First-principles data

Q: What does r2SCAN+rVV10 give for ordered Sn0.5Ge0.5O2 [Pbcn]?
A: The decomposition energy (negative if stable) is 1 meV per atom and the E_coh is 5.08 eV/atom.

Task: estimate the DFT-r2SCAN result for WMoB [Fmmm] (remark: with spin-orbit coupling).
Answer: decomposition energy (negative if stable) 53 meV per atom

Q: What does r2SCAN+D4 give for Bi2ZnTiO6 [P1]?
A: The decomposition energy (negative if stable) is 102 meV per atom.

Q: What does DFT-r2SCAN give for Lu5Y5Ni4Pt4Au2Sn2Bi4Sb4 [I-4]?
A: The decomposition energy (negative if stable) is 36 meV per atom.